MgIn2ZnF6 (Fm-3m) by MS2 -> unit cell volume 548.7 Å³, number of formula units Z 4
ordered Ga0.5Al0.5N (P4/mmm) by SevenNet-0+D3(BJ) (machine-learned potential) -> unit cell volume (4 atoms) 35.31 Å³
Na5AuO3 (Cccm) by DFT (r2SCAN) -> unit cell volume 514.8 Å³, number of atoms in the cell 36
VWTaO6 (P42nm) by PET-OMat-S (machine-learned potential) (remark: not the ground state) -> unit cell volume (18 atoms) 214.8 Å³
Ni5O2(OH)6 (Im-3m) by DFT (r2SCAN) -> unit cell volume (Z = 4) 562.4 Å³
ordered GeTe0.5Se0.5 (Pm) by DFT (r2SCAN) -> unit cell volume 104.3 Å³, number of atoms in the cell 4, volume per atom 26.09 Å³
NaLiAg2Cl4 (P3m1) by r2SCAN+rVV10 -> unit cell volume 160.3 Å³, number of formula units Z 1, volume per atom 20.04 Å³
InAl2BP4 (Imm2) by DFT-PBEsol -> unit cell volume (16 atoms) 306.7 Å³
Ga4PAs3 (I-42m) by MACE-MPA-0 (machine-learned potential) -> unit cell volume 366.1 Å³, number of formula units Z 2
Cu6SnSi (Pmm2) by DFT-PBEsol -> unit cell volume 102.0 Å³, number of formula units Z 1
ordered FrNdMg0.5Cd0.5Po3 (P3m1) by r2SCAN+rVV10 -> unit cell volume 505.1 Å³, number of atoms in the cell 12
nitratine (NaNO3) (R-3c) by DFT-PBE -> unit cell volume (hexagonal axes) 396.3 Å³, number of atoms in the cell 30, volume per atom 13.21 Å³
HfV2Ga4 (I4/mmm) by PET-OMAD-S (machine-learned potential) -> unit cell volume 208.4 Å³, number of atoms in the cell 14
Ba3Sc4O9 (R-3) by hybrid DFT (HSE06) -> unit cell volume (hexagonal axes) 688.3 Å³, number of formula units Z 3
CoSnO3 (R-3) by DFT (r2SCAN) -> unit cell volume (hexagonal axes, Z = 6) 339.9 Å³
ordered Sn0.5Si1.5GeC (Pm) by DFT (r2SCAN) -> unit cell volume (8 atoms) 125.1 Å³
FeCo4Pd (P6/mmm) by EAM (force field) -> unit cell volume (6 atoms) 71.91 Å³
Ba3CoO5 (P4/ncc) by DFT (r2SCAN) -> unit cell volume (36 atoms) 620.3 Å³, volume per atom 17.23 Å³
Ti6CuAl2 (P-62m) by r2SCAN+SOC -> unit cell volume 147.0 Å³, number of formula units Z 1
YZn3P3 (P63/mmc) by DFT (r2SCAN) -> unit cell volume 270.5 Å³, number of formula units Z 2
ordered CdSe0.5Te0.5 (P-4m2) by DFT-PBEsol -> unit cell volume (4 atoms) 124.9 Å³, volume per atom 31.22 Å³
ordered Ba0.5Sr0.5Al2S2Se2 (C222) by DFT-PBEsol -> unit cell volume 714.4 Å³, number of atoms in the cell 28
C5H5N5O2 (P-1) by r2SCAN+rVV10 -> unit cell volume (Z = 4) 658.9 Å³
KSbBr2Cl2 (P2/c) by r2SCAN+rVV10 -> unit cell volume 378.6 Å³, number of formula units Z 2